First-principles data

Calculations on Sr on Hf's site next to Sr on Hf's site in HfZrO4 (Pc) (an ordered alloy) with HSE06 hybrid DFT (remark: the host may rearrange around Sr_Hf–Sr_Hf(0)) yield a binding energy for neutral defects (positive if bound) of 0.72 eV.

With rev-vdW-DF2, we obtain for an ultrathin sheet of trigonal Hf2S3Se (P-3m1, #164) (2 layers) a cleavage energy of 0.31 J/m2.

With r2SCAN meta-GGA, we obtain for MgNi2RhN (P4/mmm) a bulk modulus K of 196 GPa.

Calculations on orthorhombic MgTi2Au (Pmmm, #47) with r2SCAN meta-GGA yield a net magnetic moment μ of 0.00 μB per atom.

Calculations on cubic Ta2WRe (Fm-3m, #225) with Eliashberg theory (on r2SCAN's linear response, with PBEsol's spin-orbit correction) yield a Sommerfeld coefficient γ (r2SCAN, SOC-corrected where applicable) of 4.65 mJ/(mol K²), a Tc (anisotropic Eliashberg, r2SCAN, any SOC correction included) of 0.0 K, a λep (r2SCAN, with any SOC correction) of 0.20, a r2SCAN superconducting transition temperature from isotropic Eliashberg theory including any spin-orbit correction of 0.0 K, a product λ⟨ω²⟩ of EPC constant and mean square phonon frequency of 77.2 meV² and a logarithmic average phonon frequency ω_log in r2SCAN, including any spin-orbit correction of 18.2 meV.

Calculations on Nb3Co4Zn (R-3m) with DFT (PBEsol) yield an average DOS within approximately ±0.2 eV of the Fermi level of 0.826 states/eV per atom, an electron spin polarization in an energy window around EF of 4.31 %, a Voigt–Reuss–Hill shear modulus of 38.23 GPa, a Hill Young's modulus EH of 108.0 GPa, a C11 of 298.0 GPa and a C12 of 168.3 GPa.

With r2SCAN meta-GGA, we obtain for tetragonal YPt2GaGe (P4/nmm, #129) a reflectivity (450 nm) of 41 %, a reflectivity (550 nm) of 57 %, a reflectivity (633 nm) of 63 % and a reflectivity (650 nm) of 63 %.

With r2SCAN meta-GGA, we obtain for orthorhombic CoNiAl2 (Pmc21, #26) a ΔEf of -0.41 eV/atom.

Calculations on orthorhombic KSc(CN2)2 (Pbcn, #60) (temperature: 300) with HSE06 hybrid DFT yield a HSE06 lattice thermal conductivity κ_lat in the c direction at 300 K from the phonon Boltzmann equation of 2.85 W/m·K.

Calculations on P-phase NaNbO3 (Pbcm, #57) with r2SCAN0 yield a calculated band gap of 5.03 eV. When NaNbO3 (Pbcm) is measured, the band gap is 3.48 eV.

With r2SCAN meta-GGA, we obtain for monoclinic BaMo2O4(PO4)2 (P21/c, #14) a maximum phonon wavenumber of 1145 cm⁻¹, an ωLO,max at Γ of 1137 cm⁻¹, a ⟨ωph⟩ of 462 cm⁻¹, a Debye temperature from the mean lattice vibrational frequency of 886 K, a widest gap in the phonon density of states of 253 cm⁻¹ and an E_ZPE of 85.9 meV/atom.

With PET-OMat-S+D3(BJ) (machine-learned potential), we obtain for tetragonal Cs2NaMnClF5 (I4mm, #107) (remark: without LO-TO splitting) a top zone-centre optical mode of 507 cm⁻¹.

With r2SCAN meta-GGA, we obtain for tetragonal Sr2Ir2AlSi (P4mm, #99) an electric field gradient Vzz at Al of 0.71 ×10²¹ V/m², an Al-site field-gradient asymmetry parameter of 0.00, an abs(CQ) for Al of 2.50 MHz, an Al NQR frequency ν_NQR (highest line) of 0.750 MHz, an electric field gradient Vzz at Si of 1.11 ×10²¹ V/m² and a Si-site field-gradient asymmetry parameter of 0.00.

Calculations on monoclinic Y4Al5Si2 (P2/m, #10) with r2SCAN meta-GGA yield a reflectivity (450 nm) of 52 %, a reflectivity (550 nm) of 51 %, a reflectivity (633 nm) of 54 % and a reflectivity (650 nm) of 54 %.

Calculations on orthorhombic Ca3ZnO4 (Cmmm, #65) with HSE06 hybrid DFT yield a calculated band gap of 4.67 eV.

Calculations on a monoclinic NaSrBO3(010) slab (P21/c, #14) (Na-terminated, with O beneath, from the bulk band edges) with HSE06 hybrid DFT yield an E_vac − E_VBM of 5.14 eV.

Calculations on rhombohedral GaAlSb2 (R3m, #160) with r2SCAN meta-GGA yield a r2SCAN-calculated ε_inf of 12.51.

Calculations on monoclinic Al2Si2O7 (P21/c, #14) with DFT (PBEsol) (remark: doubtful) yield a hole effective mass mh* harmonically averaged over directions of 3.003 m_0.

With HSE06 with spin–orbit coupling, we obtain for rock-salt YAs (Fm-3m, #225) a ratio of electrical conductivity to relaxation time at 300 K without doping of 53 ×10¹⁸ per Ω m s, a ratio of electrical conductivity to relaxation time at 600 K without doping of 55 ×10¹⁸ per Ω m s and a ratio of electrical conductivity to relaxation time at 900 K without doping of 58 ×10¹⁸ per Ω m s.

With r2SCAN with HSE06 band edges, we obtain for Li_Ca in orthorhombic Sr5CaAl2O8F2 (Fmm2, #42) (remark: further charges may be stable) an unpaired-spin count for q = 0 of 1 and an unpaired-spin count for q = -1 of 0.00.

With r2SCAN meta-GGA, we obtain for InTa7O19 (P-6c2) a per-atom electron population of the occupied In(5s) states of 0.6, a centroid of the occupied In 5s PDOS (E_VBM = 0) of -4.58 eV, a per-atom electron population of the occupied In(5p) states of 0.6, a centroid of the occupied In 5p PDOS (E_VBM = 0) of -3.18 eV, a per-atom electron population of the occupied Ta(5d) states of 2.2 and a centroid of the occupied Ta 5d PDOS (E_VBM = 0) of -3.84 eV.

Calculations on GaAlN2 (R3m) (+3.6% biaxial strain in the (0001) plane) with DFT (PBEsol) yield an atomic volume of 11.6 Å^3/atom.

Calculations on triclinic Pd2CrO6 (P-1, #2) with r2SCAN+rVV10 yield an rms displacement of O along the a axis at 298 K of 0.076 angstrom, a √⟨u_b²⟩ of O at 298 K of 0.092 angstrom and a square root of the c-axis mean-square displacement (MSD) of O at 298 K of 0.088 angstrom.

Calculations on a hole trapped by its own lattice distortion in trigonal BaAg2MgV2O8 (P-3, #147) with r2SCAN meta-GGA yield an energy gain upon self-trapping of 0.67 eV, a trap level above the valence band edge of 1.68 eV, an energy cost of the lattice distortion of 1.01 eV and a hopping barrier of 0.31 eV.